cubic BeTe in F-43m by first-order quasi-harmonic phonons in HSE06+D3 (with r²SCAN's k-mesh correction) => vibrationally corrected HSE06 volume V at T = 300 K 21.51 A^3/atom, HSE06 share of the thermal expansion from γ > 0 modes offset by γ < 0 modes at 300 K 2 %